Computed values

[MACE-MPA-0 (machine-learned potential)] NiGaP (F-43m): frequency of the lowest Γ-point optical mode (negative values denote imaginary frequencies) = 165.8 cm^-1